Q: What does r2SCAN+U+rVV10 give for rhombohedral Mn₃GeCl₈ in #166?
A: The unit cell volume (hexagonal axes) is 847.1 Å³ and the number of atoms in the cell is 36.

Q: What does PBEsol give for alpha-cristobalite GeO2 in P41212?
A: The unit cell volume is 178.2 Å³, the number of formula units Z is 4 and the volume per atom is 14.85 Å³.

Q: What does PBE give for trigonal Sb₂O₃ in #164?
A: The unit cell volume is 72.15 Å³ and the number of atoms in the cell is 5.

Task: estimate the vdW-DF-cx result for Heusler SnFe₂Ti.
Answer: unit cell volume 215.2 Å³, number of formula units Z 4 and volume per atom 13.45 Å³

Q: What does LDA give for D019 Fe3Sn in P63/mmc?
A: The unit cell volume is 101.7 Å³, the number of atoms in the cell is 8 and the volume per atom is 12.71 Å³.

Q: What does r2SCAN give for rhombohedral Rh₄YO₈ in #166?
A: The unit cell volume (hexagonal axes, Z = 3) is 495.7 Å³.

Q: What does PBE+U give for orthorhombic NiCsO₂ in #64?
A: The unit cell volume (32 atoms) is 635.5 Å³ and the volume per atom is 19.86 Å³.

Task: estimate the GFN1-xTB (tight binding) result for orthorhombic AlGa₂P₃ in #20.
Answer: unit cell volume (24 atoms) 530.4 Å³ and volume per atom 22.10 Å³

Q: What does r2SCAN+rVV10 give for triclinic Sn₇TiBa₁₆S₃₂ in #1?
A: The unit cell volume is 1600 Å³ and the number of formula units Z is 1.

Task: estimate the r2SCAN result for rhombohedral CdPt₂Mg₄ in #166.
Answer: unit cell volume (hexagonal axes, Z = 3) 386.4 Å³

Q: What does HSE06+D3 give for rhombohedral Sb₂Se₂S in #166?
A: The unit cell volume (hexagonal axes, 15 atoms) is 367.8 Å³.

Task: estimate the PET-OMat-S (machine-learned potential) result for rhombohedral ZnPdSrBa in #160.
Answer: unit cell volume (hexagonal axes, 12 atoms) 437.5 Å³ and volume per atom 36.46 Å³

Task: estimate the r2SCAN+rVV10 result for CrMoSe4 in P-6m2.
Answer: unit cell volume (Z = 1) 123.5 Å³

Q: What does r2SCAN give for tetragonal Mn₄Sc₄Si₇ in #139?
A: The unit cell volume is 897.0 Å³ and the number of atoms in the cell is 60.

Task: estimate the r2SCAN result for orthorhombic CoTi in #63.
Answer: unit cell volume 208.5 Å³ and number of atoms in the cell 16

Task: estimate the r2SCAN result for RhPd3As8 in R-3.
Answer: unit cell volume (hexagonal axes) 650.0 Å³ and number of atoms in the cell 36

Task: estimate the r2SCAN result for orthorhombic NiFe₄Mn₂ in #44.
Answer: unit cell volume 175.4 Å³ and number of atoms in the cell 14

Task: estimate the HSE06 result for orthorhombic GaSbO₄ in #65.
Answer: unit cell volume (Z = 2) 129.0 Å³

Task: estimate the PET-OMAD-S+D3(BJ) (machine-learned potential) result for trigonal ZnBeO₂ in #156.
Answer: unit cell volume 36.19 Å³ and number of formula units Z 1

Task: estimate the PW91 result for tetragonal GeBi₂Te₄ in #119.
Answer: unit cell volume (14 atoms) 480.4 Å³ and volume per atom 34.31 Å³

Task: estimate the r2SCAN result for monoclinic Al₂Ni in #11.
Answer: unit cell volume 79.60 Å³ and number of atoms in the cell 6

Q: What does MACE-MPA-0+D3(BJ) (machine-learned potential) give for monoclinic AuCl₃ in #14?
A: The unit cell volume is 431.8 Å³ and the number of formula units Z is 4.

Q: What does r2SCAN give for tetragonal Ga₃Be₂Ni₆Ti in #99?
A: The unit cell volume (12 atoms) is 133.2 Å³ and the volume per atom is 11.10 Å³.

Task: estimate the PBEsol result for trigonal Al₃PAs₂ in #156.
Answer: unit cell volume (6 atoms) 132.3 Å³

Task: estimate the PBE result for Sr2SnSe5 in P21212.
Answer: unit cell volume (64 atoms) 1797 Å³

Task: estimate the PET-MAD-S 1.6 (machine-learned potential) result for hexagonal Cu₃Zr in #194.
Answer: unit cell volume 114.9 Å³ and number of atoms in the cell 8

Task: estimate the SevenNet-0 (machine-learned potential) result for orthorhombic InSc₅N₆ in #47.
Answer: unit cell volume (12 atoms) 140.5 Å³ and volume per atom 11.71 Å³

Task: estimate the r2SCAN+rVV10 result for monoclinic In₃Te₂Se₂ in #12.
Answer: unit cell volume 390.9 Å³ and number of atoms in the cell 14

Task: estimate the PBEsol result for Sn2Si2CGe3 in R3m.
Answer: unit cell volume (hexagonal axes) 522.2 Å³ and number of formula units Z 3

Q: What does r2SCAN give for monoclinic ZrSc₄MgN₆ in #12?
A: The unit cell volume (Z = 2) is 273.6 Å³.

Q: What does SevenNet-l3i5 (machine-learned potential) give for orthorhombic In₄Rh₆NbTi in #47?
A: The unit cell volume (Z = 1) is 201.4 Å³.

Q: What does vdW-DF give for rhombohedral ZnSiO₃ in #161?
A: The unit cell volume (hexagonal axes, Z = 6) is 266.4 Å³.